Computed values

r²SCAN+rVV10 gives Ba₂BiAlSe₅ [Cmc2₁] a conventional cell volume of 1067 Å³ and a number of formula units Z of 4.
r²SCAN predicts that AlPTe2Se2 [P1] has a unit cell volume of 183.7 Å³, a number of atoms in the cell of 6 and a volume per atom of 30.62 Å³.
MS2 predicts that CdHgS₂ [P3m1] has a volume of the unit cell of 103.1 Å³ and a number of formula units Z of 1.
HSE predicts that RbBO2 [R-3c] has a unit cell volume (hexagonal axes) of 1190 Å³ and a number of formula units Z of 18.
rVV10 predicts that WVS3Te [P3m1] has a volume of the unit cell of 121.0 Å³ and a number of atoms in the cell of 6.
rev-vdW-DF2 gives Hf2PS2 [C2/m] a unit-cell volume (10 atoms) of 202.0 Å³.
r²SCAN+U predicts that Sr₂ZnFeO₆ [Fm-3m] has a unit-cell volume of 464.4 Å³, a number of formula units Z of 4 and a volume per atom of 11.61 Å³.
GGA-PBE predicts that ScTi2Nb [Fm-3m] has a volume of the unit cell of 300.0 Å³ and a number of atoms in the cell of 16.